Computed values

| crystal | symmetry | method | unit-cell volume [Å³] | number of atoms in the cell |
|---|---|---|---|---|
| W3Co | Pm-3n | r²SCAN+rVV10 | 116.9 | 8 |